Calculated properties

## Na2NiF5 (No. 15)
r2SCAN+U results
unit-cell volume: 389.4 Å³
number of formula units Z: 4